DFT results

ThLi2Rb2O4 [C2/m] (+1.5% biaxial strain in the (010) plane) was studied in DFT (r2SCAN), where its lowest optical phonon at the zone centre (negative if imaginary) equals 40.46 cm⁻¹, its mean electronic relative permittivity equals 3.183 and its long-wavelength refractive index (mean over directions) equals 1.784.
Within DFT (r2SCAN), V2Sr3H2O5 [Immm] is found to have a rms displacement along one axis at 0 K (Sr) of 0.039 Å, a rms displacement along one axis at 0 K (V) of 0.037 Å, a rms displacement along one axis at 0 K (O) of 0.057 Å and a rms displacement along one axis at 0 K (H) of 0.135 Å.
An oxygen-site vacancy (VO) in tri-α-PbO2-type Ta2ZnO6 (site 8d at 0.22 0.46 0.57, in the growth that favours it most) was studied in r²SCAN with HSE06 band edges (remark: further charges may be stable), where its formation energy with Fermi level at valence band top (charge +2) equals -5.21 eV and its formation energy with Fermi level at valence band top (charge 0) equals 1.86 eV.
Bi4SrS7 [Cm] was studied in GW (G0W0 from r²SCAN), where its theoretical band gap equals 1.71 eV.
Within DFT (r2SCAN), ZrCuTlSe3 [Cmcm] is found to have a density of 6.84 g/cm³, an energy above competing phases of -19 meV/atom and a cohesive energy of 4.24 eV/atom.
C on O's site next to interstitial Cu in monoclinic HfO2 [P21/c] was studied in DFT (r2SCAN) (remark: the host may rearrange around C_O–Cu_i(+4); a level of C_O–Cu_i may be missing), where its binding energy (positive if they attract) (C_O(+3) + Cu_i(+1) → C_O–Cu_i(+4)) equals 0.11 eV.
A vacancy of O next to interstitial H in α-quartz SiO2 [P3221] was studied in hybrid DFT (HSE06) (remark: v_O–H_i(+3) is lower with its parts further apart; v_O–H_i(+3) may not be converged), where its transition level above valence band (+3/+1) equals 1.21 eV and its transition level below conduction band (+3/+1) equals 6.57 eV.
Rb2SrSn2S4 [C2/m] (+2% biaxial strain in the (001) plane) was studied in DFT (PBEsol) (remark: doubtful), where its hole mass (harmonic mean over directions) equals 0.553 m_e.
TbTlTe2 [R-3m] was studied in hybrid DFT (HSE06), where its undoped Seebeck coefficient (600 K) equals 275 μV/K and its undoped Seebeck coefficient (900 K) equals 166 μV/K.
Within DFT (r2SCAN), Zn4CdS5 [P3m1] is found to have an elastic constant (C11) of 112 GPa, an elastic constant (C12) of 54.3 GPa, an elastic constant (C13) of 45.3 GPa, an elastic constant (C33) of 144 GPa, an elastic constant (C44) of 24.2 GPa and an elastic constant (C14) of 0.0 GPa.
The (113) surface of LiSb3O4Cl2 [Amm2] was studied in r²SCAN+rVV10, where its surface energy equals 0.59 J/m2.
Mn6FeGaO2 [Fm-3m] was studied in LDA+U, where its net magnetic moment equals 2.73 μB/atom.